crystal	space group	functional	formation energy [eV/atom]
L21 Fe2SiTi	-	PBEsol	-0.81
Cr3Se8Sn2	C2/m	r²SCAN	-0.63